Computed values

Compound  Symmetry  Method  Remark  Result
C13H10ClNO2  P1  r²SCAN+rVV10  -  average partial charge on carbon by Bader partitioning 0.25 e; average partial charge on hydrogen by Bader partitioning 0.07 e; average partial charge on oxygen by Bader partitioning -1.21 e; average partial charge on nitrogen by Bader partitioning -1.29 e; average partial charge on chlorine by Bader partitioning -0.25 e
CsTmS2  R-3m  r²SCAN+rVV10  4f levels left out  E_hull 0.0 meV/atom; calculated density 5.49 g/cm³